crystal; space group; case; method; formation energy per atom [eV/atom]
rhombohedral CaVO2; R-3m, No. 166; -; DFT-r2SCAN; -2.72
Ag3NbS3Se; R3m; -; PET-OMat-S (machine-learned potential); -0.48
orthorhombic Tl3Cu2MgF9; Pmm2, No. 25; -; r²SCAN+U; -2.29
CuGaS0.75Se1.25; I-42d, No. 122; random mixed crystal; DFT-r2SCAN; -0.62